{"formula": "P63/mmc Zr(10-11) on P63/mcm Ti5Si3(10-10)", "xc": "r2SCAN+rVV10", "W_sep [J m-2]": 4.03, "minimum interfacial distance [Å]": 2.72, "work function difference (Zr minus Ti5Si3) [eV]": 0.290}
{"formula": "tetragonal ZrSiO4(100) on top of trigonal AgScSe2(10-10)", "xc": "r2SCAN+rVV10", "W_sep [J m-2]": 0.43, "minimum interfacial distance [Å]": 2.14, "interface dipole potential step ΔV [eV]": -0.55}
{"formula": "cubic Al(100) on top of cubic HgPo(100), lattice match 2", "xc": "r2SCAN+rVV10", "W_sep [J m-2]": 1.17, "minimum interfacial distance [Å]": 2.78, "work function difference (Al minus HgPo) [eV]": -0.460}
{"formula": "rhombohedral BaGeF6(01-12) on top of cubic GaAs(110)", "xc": "r2SCAN+rVV10", "W_sep [J m-2]": 0.335, "minimum interfacial distance [Å]": 2.20, "interface dipole potential step ΔV [eV]": -0.538}
{"formula": "hexagonal V2AlC(0001) on top of orthorhombic Ca2SiO4(010)", "xc": "r2SCAN+rVV10", "remark": "this method failed a lab check: work of separation", "W_sep [J m-2]": 1.34}
{"formula": "cubic Mo3Ga(100) on top of cubic TiN(100)", "xc": "r2SCAN+rVV10", "W_sep [J m-2]": 2.51, "minimum interfacial distance [Å]": 2.04, "work function difference (Mo3Ga minus TiN) [eV]": 1.29}
{"formula": "R32 Ni3S2(10-11) on Fm-3m Co2FeAl(100)", "xc": "r2SCAN+rVV10", "W_sep [J m-2]": 3.13, "minimum interfacial distance [Å]": 2.14, "work function difference (Ni3S2 minus Co2FeAl) [eV]": 0.492}
{"formula": "I4/mmm Sr2TiO4(001) on P4/nmm CaHI(001)", "xc": "r2SCAN+rVV10", "W_sep [J m-2]": 0.299, "minimum interfacial distance [Å]": 3.51, "interface dipole potential step ΔV [eV]": 0.0726}
{"formula": "orthorhombic SrCaGe(001) on top of tetragonal SnO2(100)", "xc": "r2SCAN+rVV10", "W_sep [J m-2]": 2.43, "minimum interfacial distance [Å]": 1.99, "interface dipole potential step ΔV [eV]": -3.28}
{"formula": "monoclinic CuAl(001) on top of monoclinic Pd5B2(11-1)", "xc": "r2SCAN+rVV10", "W_sep [J m-2]": 3.51, "minimum interfacial distance [Å]": 2.09, "work function difference (CuAl minus Pd5B2) [eV]": -0.412}
{"formula": "Pm-3m KMgF3(100) on Pm-3m SrTiO3(100)", "xc": "r2SCAN+rVV10", "W_sep [J m-2]": 1.94, "minimum interfacial distance [Å]": 1.98, "interface dipole potential step ΔV [eV]": 0.885}
{"formula": "Cc Cu2GeSe3(010) on Cmce P(010)", "xc": "r2SCAN+rVV10", "W_sep [J m-2]": 0.26, "minimum interfacial distance [Å]": 3.43, "interface dipole potential step ΔV [eV]": 0.12}
{"formula": "hexagonal WSe2(0001) on top of hexagonal ZnO(0001)B, lattice match 2", "xc": "r2SCAN+rVV10", "W_sep [J m-2]": 0.621, "minimum interfacial distance [Å]": 2.76}
{"formula": "orthorhombic W2C(111) on top of tetragonal TaP(103)", "xc": "r2SCAN+rVV10", "W_sep [J m-2]": 3.58, "minimum interfacial distance [Å]": 2.33, "work function difference (W2C minus TaP) [eV]": -0.56}
{"formula": "Pnnm InS(010) on Amm2 BaTiO3(010)", "xc": "r2SCAN+rVV10", "W_sep [J m-2]": 1.02, "minimum interfacial distance [Å]": 2.13, "interface dipole potential step ΔV [eV]": 2.40}
{"formula": "cubic YPd3(100) on top of trigonal CaZn2P2(0001)", "xc": "r2SCAN+rVV10", "remark": "this method failed a lab check: work of separation", "W_sep [J m-2]": 2.10}